PET-MAD-S 1.6 (machine-learned potential) predicts that Rb2CdFCl3 (Immm) has a unit cell volume (Z = 2) of 385.7 Å³.
PBEsol gives Hf2CoNiSi2 (R3m, #160) a unit cell volume (hexagonal axes, Z = 3) of 281.7 Å³.
r2SCAN+rVV10 predicts that C9H10ClFO2S (P-1, #2) has a unit cell volume of 483.4 Å³ and a number of atoms in the cell of 48.
PBEsol predicts that A15 V3Au has a unit cell volume (Z = 2) of 111.1 Å³.